{"formula": "BInN2", "sg": "I-42d", "xc": "DFT-LDA", "remark": "doubtful", "hole mass (harmonic mean over directions) [m_e]": 0.886}
{"formula": "Na3Li2ReO6", "sg": "C2/m", "xc": "r²SCAN", "mean electron mass [electron masses]": 2.33}
{"formula": "LiAgH2O2", "sg": "Pm", "xc": "GGA-PBE", "mean distance from the Li site to its 7 nearest neighbours [Å]": 2.302}
{"formula": "IrAgCu2", "sg": "P3m1", "xc": "r²SCAN", "density of states within about 0.2 eV of the Fermi level [states/eV per atom]": 0.630, "mean Fermi velocity [10⁵ m/s]": 5.128, "Drude plasma energy (mean over directions) [eV]": 6.904, "Drude plasma energy (in the basal plane) [eV]": 7.497, "Drude plasma energy (along c) [eV]": 5.528, "resistivity times mean free path, ρλ (mean over directions) [10⁻¹⁶ Ω m²]": 7.988}